First-principles data

sodium tin phosphide NaSnP [P63mc, no. 186] by r²SCAN -> E_form -0.40 eV atom⁻¹
chalcopyrite GaAgS2 (110) surface [I-42d, no. 122], 8.0 Å film by SevenNet-0 (machine-learned potential) -> surface energy γ 0.34 J m⁻²
Ba3CrTe4Br [I4/mcm] by GGA-PBE -> E_form -1.33 eV atom⁻¹
sodium tin antimonide NaSnSb [P63mc, no. 186] by optB88-vdW -> E_form -0.23 eV atom⁻¹
Zn2GeSe4 [I-4, no. 82] by r2SCAN, with polar phonons by Feynman's polaron -> effective mass of the large electron polaron 0.179 m_e
Sn4Ti3Ge2F24 [C2, no. 5] by a switching path -> intrinsic coercive electric field E_c 9.9 MV/cm
Hg2Sb4O5Br4 [P21/c, no. 14] by r²SCAN -> atomic volume 26.0 Å³/atom
Cs3BAs2 [C2/c, no. 15] by GGA-PBE -> crystal density 3.80 g/cm³, energy above the convex hull of competing phases -39 meV per atom, cohesive energy E_c 2.76 eV atom⁻¹ [lab value: Cs3BAs2 (phase not stated): density = 3.929 g/cm³ (monoclinic, calculated from X-ray cell)]
Zn3Be2SeSTe3 [Pm, no. 6] by GLLB-SC -> orientationally averaged effective hole mass (harmonic average) 0.308 m_e
iron niobium iodide FeNbI6 [P-31m, no. 162], double counting: fixed, kelvin: 600 by PBEsol+DMFT at 600 K with a fixed double counting, paramagnetic -> DMFT-calculated electronic gap of the paramagnet 0.0 eV, maximum persistent local magnetic moment along one axis in the paramagnetic state (DMFT) 3.3 Bohr magnetons, highest DMFT-calculated instantaneous local moment along the quantization axis 3.36 Bohr magnetons
Sb4Se3S3 [Pmn21, no. 31], two-dimensional (2D) nanosheet, 1 layer by PBE+D3(BJ) -> energy of cleavage 0.59 J m⁻²
Li10B2N5 [Immm, no. 71] by r²SCAN -> crystal density 1.48 g/cm³, energy above the convex hull of competing phases 74 meV per atom, cohesive energy E_c 3.77 eV atom⁻¹